Computed values

According to DFT (PBE), the strontium scandium vanadium oxide Sr$_2$ScVO$_6$ (I4/m, #87) has a cell volume V (Z = 2) of 249.1 Å³.
According to DFT (PBEsol), HfTa$_2$Si$_3$C$_6$ (P3m1, #156) has a cell volume V of 148.6 Å³, a number of atoms in the cell of 12 and a volume per atom of 12.38 Å³.
At the PET-OMAD-S (machine-learned potential) level, the magnesium mercury iodide MgHgI$_2$ (P6$_3$/mmc, #194) shows a cell volume V of 319.6 Å³ and a number of formula units Z of 2.
According to RPBE, Cs2TeI6 (Fm-3m) has a cell volume V (Z = 4) of 2084 Å³.
According to r2SCAN meta-GGA, AlGaMgSiN$_4$ (I$\bar{4}$, #82) has a cell volume V of 171.5 Å³ and a number of formula units Z of 2.
According to PET-OMat-S (machine-learned potential), quadruple perovskite CaCu3Mn4O12 (Im-3) has a cell volume V of 403.5 Å³, a number of atoms in the cell of 40 and a volume per atom of 10.09 Å³.
According to r2SCAN meta-GGA, the barium copper cadmium sulfide Ba$_2$Cu$_2$Cd$_2$S$_5$ (C2/m, #12) has a cell volume V (Z = 2) of 509.3 Å³.
According to DFT (PBE), Si$_5$B$_2$S (I$\bar{4}$2m, #121) has a cell volume V of 253.0 Å³, a number of atoms in the cell of 16 and a volume per atom of 15.81 Å³.
At the r²SCAN+rVV10 level, Rb$_3$P$_4$F$_3$ (P2/m, #10) shows a cell volume V (Z = 1) of 195.1 Å³ and a volume per atom of 19.51 Å³.
At the r2SCAN meta-GGA level, In4NPAs2 (R3m) shows a cell volume V (hexagonal axes, Z = 3) of 584.9 Å³.
At the PET-OMat-S (machine-learned potential) level, In$_3$PBi$_2$ (P3m1, #156) shows a cell volume V (Z = 1) of 212.6 Å³ and a volume per atom of 35.43 Å³.
According to DFT (PBEsol), intermetallic Co$_2$MnAl$_4$ (I4mm, #107) (remark: not the ground state; doubtful) has a cell volume V (14 atoms) of 176.7 Å³ and a volume per atom of 12.62 Å³.
At the r2SCAN meta-GGA level, the manganese platinum antimonide MnPtSb$_6$ (C2/m, #12) shows a cell volume V of 852.5 Å³ and a number of atoms in the cell of 32.
At the HSE06 hybrid DFT level, Cu$_3$GeO$_4$ (C2/m, #12) shows a cell volume V of 180.6 Å³, a number of atoms in the cell of 16 and a volume per atom of 11.29 Å³.
According to optB88-vdW, the tantalum indium boride Ta$_3$InB (Pm$\bar{3}$m, #221) has a cell volume V of 85.20 Å³ and a number of formula units Z of 1.
According to r²SCAN+rVV10, C$_{16}$H$_{26}$Co$_2$O$_4$P$_2$ (P$\bar{1}$, #2) has a cell volume V (50 atoms) of 492.5 Å³.
According to PET-OMat-S (machine-learned potential), In$_2$MgGeO$_6$ (P$\bar{6}$m2, #187) has a cell volume V (10 atoms) of 123.1 Å³.
According to MACE-MPA-0+D3(BJ) (machine-learned potential), Rb4IrO4 (C2/m) has a cell volume V (18 atoms) of 385.9 Å³.
At the r²SCAN+rVV10 level, the sodium thallium indium chloride NaTlInCl$_6$ (P$\bar{3}$1c, #163) shows a cell volume V of 479.2 Å³ and a number of atoms in the cell of 18.
At the DFT (PBE) level, the lead cadmium sulfide PbCdS$_2$ (R$\bar{3}$m, #166) shows a cell volume V (hexagonal axes, 12 atoms) of 286.6 Å³ and a volume per atom of 23.89 Å³.
According to r²SCAN+rVV10, Cs$_4$Re$_6$C$_4$N$_4$S$_9$ (P$\bar{1}$, #2) has a cell volume V of 1324 Å³ and a number of formula units Z of 2.
At the r2SCAN meta-GGA level, beta-tungsten diphosphide shows a cell volume V of 177.5 Å³ and a number of formula units Z of 4.
According to HSE06 hybrid DFT, Y$_6$C$_3$Se$_2$S (C2/m, #12) has a cell volume V of 472.2 Å³ and a number of atoms in the cell of 24.
At the r2SCAN meta-GGA level, K3VO4 (I-42m) shows a cell volume V of 296.2 Å³ and a number of formula units Z of 2.